Pt3Zn2Ga (No. 123) (spin-orbit: if heavy) was studied in the Boltzmann equation for a metal (r2SCAN, scaled by Ziman's formula, with PBEsol's spin-orbit correction), where its phonon-limited resistivity at 77 K by Ziman's formula in r2SCAN, with any correction for spin-orbit coupling equals 1.41 μΩ cm.